{"formula": "MgSc₂Se₄ spinel", "xc": "rev-vdW-DF2", "mean electron mass [m_e]": 0.40}
{"formula": "Pb3SnTe4", "sg": "R-3m", "xc": "optB88-vdW", "remark": "doubtful", "mean electron mass [m_e]": 0.13}
{"formula": "Na₂Ga₂TeSe₃", "sg": "#5", "xc": "HISS", "mean electron mass [m_e]": 0.23}
{"formula": "Cd₅SSe₄", "sg": "#160", "xc": "DFT (PBEsol)", "mean electron mass [m_e]": 0.06}
{"formula": "NaLiScSbS4", "sg": "P2/m", "xc": "BLYP", "remark": "doubtful", "mean electron mass [m_e]": 0.51}
{"formula": "Be2Ge2P3As", "sg": "C2", "xc": "DFT (PBEsol)", "mean electron mass [m_e]": 0.33}
{"formula": "chalcopyrite LiGaSe₂", "xc": "MGGAC", "mean electron mass [m_e]": 0.36}
{"formula": "Cd2ZnO3", "sg": "Cc", "xc": "DFT (r2SCAN)", "remark": "doubtful: the gap is so narrow that the bands may be inverted", "mean electron mass [m_e]": 0.06}